DFT-PBEsol run on Hf3Ge2 (P4/mbm) finished: cell volume V = 183.2 Å³, number of atoms in the cell = 10
DFT-r2SCAN run on Y3Mg2 (R-3c) finished: cell volume V (hexagonal axes) = 878.1 Å³, number of atoms in the cell = 30
DFT-HSE06 run on TaNb2Mo9 (Immm) finished: cell volume V (Z = 2) = 381.6 Å³
DFT-r2SCAN run on Ba4Pd2Cu (Cm) finished: volume of the unit cell = 1012 Å³, number of formula units Z = 4
MS-PBEl run on Cs2NpCl6 (Fm-3m) finished: volume of the unit cell = 1407 Å³, number of atoms in the cell = 36
DFT-r2SCAN run on TiZrSnC (P63mc) finished: conventional cell volume (Z = 2) = 131.8 Å³
DFT-HSE06 run on AlInNb2O8 (P2) finished: cell volume = 131.9 Å³, number of atoms in the cell = 12
MS2 run on NaCl-type thulium arsenide finished: volume of the conventional unit cell (8 atoms) = 182.8 Å³
DFT-PBEsol run on CuVO3 (Im-3) finished: volume of the conventional unit cell = 371.5 Å³, number of atoms in the cell = 40, volume per atom = 9.289 Å³
r2SCAN+rVV10 run on AgPbBr3 (Pm) finished: volume of the conventional unit cell (Z = 1) = 175.0 Å³, volume per atom = 35.01 Å³
DFT (LDA) run on alpha-Sm (R-3m) finished: cell volume (hexagonal axes, 9 atoms) = 272.6 Å³, volume per atom = 30.29 Å³
DFT-PBE run on UIr2As2 (P4/nmm) finished: volume of the conventional unit cell (10 atoms) = 181.2 Å³
r2SCAN+rVV10 run on Ca2Al2Se5 (P2_1) finished: cell volume (18 atoms) = 490.5 Å³
DFT-HSE06 run on Mg2ZnS2Se (Cmc21) finished: conventional cell volume (24 atoms) = 549.6 Å³, volume per atom = 22.90 Å³
DFT-r2SCAN run on Ag3Cu (P6_3/mmc) finished: conventional cell volume (8 atoms) = 127.7 Å³
AM05 run on Mg6HfO8 (Fm-3m) finished: volume of the conventional unit cell (Z = 4) = 643.8 Å³